Computed values

When Pt12Si3Ge in #111 is calculated with HSE, the unit cell volume is 235.6 Å³ and the number of formula units Z is 1.

We ran MACE-MPA-0+D3(BJ) (machine-learned potential) on Y5GaN6 in #187 and found that its unit cell volume is 193.0 Å³ and its number of atoms in the cell is 12.